Computed values

With r²SCAN+rVV10, we obtain for KScSeS (R3m) a unit cell volume (hexagonal axes) of 289.7 Å³ and a number of atoms in the cell of 12.
With HSE06+D3, we obtain for Cu₂HgGeTeS₃ (Cm, No. 8) a conventional cell volume (Z = 2) of 338.2 Å³ and a volume per atom of 21.14 Å³.
With r2SCAN, we obtain for Cs2SrO2 (R-3m) a unit cell volume (hexagonal axes) of 390.8 Å³ and a number of atoms in the cell of 15.
Calculations on Ra2SrSe3 (Immm) with r2SCAN yield a cell volume of 444.6 Å³, a number of formula units Z of 2 and a volume per atom of 37.05 Å³.